First-principles data

## Y₂Cu₂O₂TeSe [P4mm]
r²SCAN results
Y 4d orbital occupancy per atom: 1.3
band center ε_4d − E_VBM of occupied Y states: -4.70 eV
Cu 3d orbital occupancy per atom: 9.8
band center ε_3d − E_VBM of occupied Cu states: -2.40 eV
O 2p orbital occupancy per atom: 4.9
band center ε_2p − E_VBM of occupied O states: -4.46 eV

## Fe6CoNi [R-3m]
r²SCAN results
Fe 3d orbital occupancy per atom: 6.8
Fe 3d-band center vs. E_F (occupied states): -2.69 eV
Co 3d orbital occupancy per atom: 7.8
Co 3d-band center vs. E_F (occupied states): -2.71 eV
Ni 3d orbital occupancy per atom: 8.7
Ni 3d-band center vs. E_F (occupied states): -3.11 eV

## Ce₃Si₂ [P4/mbm]
r²SCAN results
Ce 5d orbital occupancy per atom: 2.3
Ce 5d-band center vs. E_F (occupied states): -1.58 eV
Ce 4f orbital occupancy per atom: 1.1
Ce 4f-band center vs. E_F (occupied states): -0.38 eV
Si 3p orbital occupancy per atom: 2.8
Si 3p-band center vs. E_F (occupied states): -2.03 eV

## Fe₃Rh₂ [I4/mmm]
r²SCAN results
Fe 3d orbital occupancy per atom: 6.5
Fe 3d-band center vs. E_F (occupied states): -3.48 eV
Rh 4d orbital occupancy per atom: 8.4
Rh 4d-band center vs. E_F (occupied states): -3.24 eV

## MgPtSe₂ [Immm]
r²SCAN+rVV10 results
Pt 5d orbital occupancy per atom: 8.8
Pt 5d-band center vs. E_F (occupied states): -3.62 eV
Se 4p orbital occupancy per atom: 4.6
Se 4p-band center vs. E_F (occupied states): -3.19 eV

## GdCo2CmO6 [Pmc21]
r²SCAN+U results
number of electrons in occupied 6d states per curium atom: 1.2
centre of the filled Cm 6d band with respect to the valence band maximum: -3.58 eV
number of electrons in occupied 5f states per curium atom: 7.1
centre of the filled Cm 5f band with respect to the valence band maximum: -0.76 eV
O 2p orbital occupancy per atom: 4.9
band center ε_2p − E_VBM of occupied O states: -3.11 eV

## Sc₂HfZn₂ [Cmcm]
r²SCAN results
Sc 3d orbital occupancy per atom: 2.1
Sc 3d-band center vs. E_F (occupied states): -1.36 eV
Hf 5d orbital occupancy per atom: 3.4
Hf 5d-band center vs. E_F (occupied states): -1.59 eV
Zn 3d orbital occupancy per atom: 9.9
Zn 3d-band center vs. E_F (occupied states): -7.25 eV

## Sc₄Nb₂N₃S₃ [C2/c]
r²SCAN results
S 3p orbital occupancy per atom: 4.7
S 3p-band center vs. E_F (occupied states): -5.22 eV

## C₂₈H₄₀NiO₂P₂ [P1̄]
r²SCAN+rVV10 results
Ni 3d orbital occupancy per atom: 8.7
band center ε_3d − E_VBM of occupied Ni states: -1.06 eV
H 1s orbital occupancy per atom: 0.7
band center ε_1s − E_VBM of occupied H states: -5.96 eV
C 2p orbital occupancy per atom: 3.0
band center ε_2p − E_VBM of occupied C states: -5.50 eV

## C₂₁H₂₁OP [R3]
r²SCAN+rVV10 results
C 2p orbital occupancy per atom: 3.0
band center ε_2p − E_VBM of occupied C states: -4.16 eV
H 1s orbital occupancy per atom: 0.7
band center ε_1s − E_VBM of occupied H states: -5.18 eV
P 3p orbital occupancy per atom: 1.7
band center ε_3p − E_VBM of occupied P states: -4.62 eV

## HfSe₅ [Cmcm]
r²SCAN+rVV10 results
Hf 5d orbital occupancy per atom: 2.9
Se 4p orbital occupancy per atom: 4.2
Se 4p-band center vs. E_F (occupied states): -3.53 eV

## Dy2Cu(SO4)2(TeO3)2 [P-1]
r²SCAN+U results
Te 5p orbital occupancy per atom: 1.9
band center ε_5p − E_VBM of occupied Te states: -3.96 eV
S 3p orbital occupancy per atom: 1.2
band center ε_3p − E_VBM of occupied S states: -6.54 eV
O 2p orbital occupancy per atom: 4.9
band center ε_2p − E_VBM of occupied O states: -2.89 eV